## C6H4CuN5 in P-1
r²SCAN + SOC results
spin-orbit-induced spin splitting in the valence band: 0.00 meV
coefficient α of the SOC-induced valence-band spin splitting: 0.00 eV Å
spin-splitting energy ΔE (CB): 0.00 meV
spin-splitting parameter α of the conduction band: 0.00 eV Å

## monoclinic Ga2Se3, Mg_Ga center, site 4a at 0 0.09 0
r²SCAN with HSE06 band edges results
remark: further charges may be stable
ZPL (e⁻ capture at q = 0): 1.57 eV
lattice relaxation energy for electron capture by the 0 charge state: 0.27 eV
⟨ħω⟩ (e⁻ capture, initial q = 0): 30 meV
S (Huang–Rhys, lower bound) for e⁻ capture at q = 0: 9.2
classical barrier for nonradiative electron capture in the 0 charge state: 1.52 eV
PL band maximum ħω_max for radiative capture of a CBM electron in charge state 0: 1.29 eV